NbZnLaSrO6 [P1]
functional: PBEsol
volume of the conventional unit cell (10 atoms): 126.0 Å³

La2Te3 (lanthanum(III) telluride) [Fddd]
functional: HSE06
volume of the conventional unit cell: 3329 Å³
number of atoms in the cell: 80
volume per atom: 41.62 Å³